DFT results

With PBEsol+DMFT, we obtain for Sc2MnS4 (C2/m) a highest long-lived on-site d-electron moment in the paramagnetic (PM) phase of 4.744 Bohr magnetons and a largest instantaneous d-shell magnetic moment of 4.771 Bohr magnetons.

With PBEsol+DMFT, we obtain for CaFeSn3 (I4mm) a highest long-lived on-site d-electron moment in the paramagnetic (PM) phase of 0.972 Bohr magnetons and a largest instantaneous d-shell magnetic moment of 1.944 Bohr magnetons.

Calculations on Ta2V3Fe (R-3m) with PBEsol+DMFT yield a highest long-lived on-site d-electron moment in the paramagnetic (PM) phase of 0.292 Bohr magnetons, a largest instantaneous d-shell magnetic moment of 1.853 Bohr magnetons and a quasiparticle mass enhancement factor m*/mb of 1.240.

With PBEsol+DMFT, we obtain for TiAg (Pm-3m) a highest long-lived on-site d-electron moment in the paramagnetic (PM) phase of 0.782 Bohr magnetons, a largest instantaneous d-shell magnetic moment of 1.819 Bohr magnetons and a quasiparticle mass enhancement factor m*/mb of 1.786.

With PBEsol+DMFT, we obtain for Ni substituting for Mn in Mn2CoB2 (Cmmm) (12.5% Ni) a highest long-lived on-site d-electron moment in the paramagnetic (PM) phase of 1.456 Bohr magnetons and a largest instantaneous d-shell magnetic moment of 2.312 Bohr magnetons.

Calculations on CrPt5 (P4/mmm) (+1% biaxial strain in the (001) plane) with PBEsol+DMFT yield a highest long-lived on-site d-electron moment in the paramagnetic (PM) phase of 1.378 Bohr magnetons, a largest instantaneous d-shell magnetic moment of 2.484 Bohr magnetons and a quasiparticle mass enhancement factor m*/mb of 1.497.

Calculations on Ni2CoIn2 (P-3m1) with PBEsol+DMFT yield a highest long-lived on-site d-electron moment in the paramagnetic (PM) phase of 1.772 Bohr magnetons and a largest instantaneous d-shell magnetic moment of 1.925 Bohr magnetons.

With PBEsol+DMFT, we obtain for Hf3FeRh2 (P4/mmm) (+2.4% biaxial strain in the (001) plane) a highest long-lived on-site d-electron moment in the paramagnetic (PM) phase of 0.741 Bohr magnetons, a largest instantaneous d-shell magnetic moment of 1.823 Bohr magnetons and a quasiparticle mass enhancement factor m*/mb of 1.536.

Calculations on Ta5WCo4 (P4/mmm) with PBEsol+DMFT yield a highest long-lived on-site d-electron moment in the paramagnetic (PM) phase of 0.459 Bohr magnetons, a largest instantaneous d-shell magnetic moment of 1.514 Bohr magnetons and a quasiparticle mass enhancement factor m*/mb of 1.461.

With PBEsol+DMFT, we obtain for ScCoGa5 (P4/mmm) a highest long-lived on-site d-electron moment in the paramagnetic (PM) phase of 0.082 Bohr magnetons, a largest instantaneous d-shell magnetic moment of 1.346 Bohr magnetons and a quasiparticle mass enhancement factor m*/mb of 1.102.

Calculations on W2MoVTe8 (P3m1) (+1.5% biaxial strain in the (0001) plane, other dimensions held) with PBEsol+DMFT yield a highest long-lived on-site d-electron moment in the paramagnetic (PM) phase of 0.829 Bohr magnetons, a largest instantaneous d-shell magnetic moment of 2.030 Bohr magnetons and a quasiparticle mass enhancement factor m*/mb of 1.724.

Calculations on Mn4Co4BiSb3 (P-43m) with PBEsol+DMFT yield a highest long-lived on-site d-electron moment in the paramagnetic (PM) phase of 3.384 Bohr magnetons and a largest instantaneous d-shell magnetic moment of 3.578 Bohr magnetons.

Calculations on AgCo (P4/mmm) with PBEsol+DMFT yield a highest long-lived on-site d-electron moment in the paramagnetic (PM) phase of 1.668 Bohr magnetons and a largest instantaneous d-shell magnetic moment of 1.868 Bohr magnetons.

With PBEsol+DMFT, we obtain for Mn4Rh4Ir3RuSi4 (P-43m) a highest long-lived on-site d-electron moment in the paramagnetic (PM) phase of 3.769 Bohr magnetons and a largest instantaneous d-shell magnetic moment of 3.894 Bohr magnetons.

With PBEsol+DMFT, we obtain for L12 TaRh3 (Pm-3m) a highest long-lived on-site d-electron moment in the paramagnetic (PM) phase of 0.047 Bohr magnetons, a largest instantaneous d-shell magnetic moment of 1.263 Bohr magnetons and a quasiparticle mass enhancement factor m*/mb of 1.127.

Calculations on SrPd4O8 (R-3m) (+3% biaxial strain in the (0001) plane, other dimensions held) with PBEsol+DMFT yield a highest long-lived on-site d-electron moment in the paramagnetic (PM) phase of 1.529 Bohr magnetons and a largest instantaneous d-shell magnetic moment of 1.657 Bohr magnetons.

Calculations on IrRhZnSi (F-43m) with PBEsol+DMFT yield a highest long-lived on-site d-electron moment in the paramagnetic (PM) phase of 0.071 Bohr magnetons, a largest instantaneous d-shell magnetic moment of 1.117 Bohr magnetons and a quasiparticle mass enhancement factor m*/mb of 1.060.

With PBEsol+DMFT, we obtain for WV2C3 (Amm2) a highest long-lived on-site d-electron moment in the paramagnetic (PM) phase of 0.243 Bohr magnetons, a largest instantaneous d-shell magnetic moment of 1.745 Bohr magnetons and a quasiparticle mass enhancement factor m*/mb of 1.202.

With PBEsol+DMFT, we obtain for Fe4CoSi2 (R-3m) (on the lattice of Fe4CoGe2) a highest long-lived on-site d-electron moment in the paramagnetic (PM) phase of 2.064 Bohr magnetons and a largest instantaneous d-shell magnetic moment of 2.444 Bohr magnetons.

Calculations on the Pt8Ni(100) surface (I4/mmm) (4.1 Å film) with PBEsol+DMFT yield a highest long-lived on-site d-electron moment in the paramagnetic (PM) phase of 0.640 Bohr magnetons and a largest instantaneous d-shell magnetic moment of 1.060 Bohr magnetons.

Calculations on fluorite-type CoSi2 (-2% uniaxial strain along [111]) with PBEsol+DMFT yield a highest long-lived on-site d-electron moment in the paramagnetic (PM) phase of 0.045 Bohr magnetons, a largest instantaneous d-shell magnetic moment of 1.269 Bohr magnetons and a quasiparticle mass enhancement factor m*/mb of 1.104.

With PBEsol+DMFT, we obtain for Mn2Co4SiGe (P4/mmm) (-2% biaxial strain in the (001) plane) a highest long-lived on-site d-electron moment in the paramagnetic (PM) phase of 3.349 Bohr magnetons and a largest instantaneous d-shell magnetic moment of 3.537 Bohr magnetons.

With PBEsol+DMFT, we obtain for CaCoS2O8 (C2/m) (+1% uniaxial strain along [100], other dimensions held) a highest long-lived on-site d-electron moment in the paramagnetic (PM) phase of 2.888 Bohr magnetons and a largest instantaneous d-shell magnetic moment of 2.908 Bohr magnetons.

With PBEsol+DMFT, we obtain for Rh2Cu3Ni3Pd4 (I4/mmm) a highest long-lived on-site d-electron moment in the paramagnetic (PM) phase of 0.625 Bohr magnetons and a largest instantaneous d-shell magnetic moment of 1.266 Bohr magnetons.

Calculations on MoSnTe4 (Cmc21) (on the lattice of ZrSnTe4) with PBEsol+DMFT yield a highest long-lived on-site d-electron moment in the paramagnetic (PM) phase of 0.966 Bohr magnetons and a largest instantaneous d-shell magnetic moment of 1.954 Bohr magnetons.

Calculations on WTi2IrO8 (Cmm2) with PBEsol+DMFT yield a highest long-lived on-site d-electron moment in the paramagnetic (PM) phase of 0.060 Bohr magnetons, a largest instantaneous d-shell magnetic moment of 1.182 Bohr magnetons and a quasiparticle mass enhancement factor m*/mb of 1.022.

With PBEsol+DMFT, we obtain for Co5Ni3B4 (Amm2) a highest long-lived on-site d-electron moment in the paramagnetic (PM) phase of 0.430 Bohr magnetons, a largest instantaneous d-shell magnetic moment of 1.480 Bohr magnetons and a quasiparticle mass enhancement factor m*/mb of 1.680.

With PBEsol+DMFT, we obtain for TaVTi2Se8 (P-1) (on the lattice of TaVSn2Se8) a highest long-lived on-site d-electron moment in the paramagnetic (PM) phase of 2.140 Bohr magnetons and a largest instantaneous d-shell magnetic moment of 2.507 Bohr magnetons.

With PBEsol+DMFT, we obtain for Ti4ZnInO2 (P-6m2) (-1.2% biaxial strain in the (10-10) plane) a highest long-lived on-site d-electron moment in the paramagnetic (PM) phase of 0.216 Bohr magnetons, a largest instantaneous d-shell magnetic moment of 1.638 Bohr magnetons and a quasiparticle mass enhancement factor m*/mb of 1.283.

With PBEsol+DMFT, we obtain for V substituting for Cr (site 2 of 5) in Nb3Cr5N4 (P4mm) (1 in 20) a highest long-lived on-site d-electron moment in the paramagnetic (PM) phase of 2.492 Bohr magnetons and a largest instantaneous d-shell magnetic moment of 2.947 Bohr magnetons.

With PBEsol+DMFT, we obtain for the CaCo2B2N(100) surface (I4/mmm) (3.4 Å film) a highest long-lived on-site d-electron moment in the paramagnetic (PM) phase of 0.737 Bohr magnetons, a largest instantaneous d-shell magnetic moment of 1.510 Bohr magnetons and a quasiparticle mass enhancement factor m*/mb of 2.541.

With PBEsol+DMFT, we obtain for rock salt CoO (-0.8% biaxial strain in the (110) plane) (remark: not the ground state) a highest long-lived on-site d-electron moment in the paramagnetic (PM) phase of 2.859 Bohr magnetons and a largest instantaneous d-shell magnetic moment of 2.883 Bohr magnetons.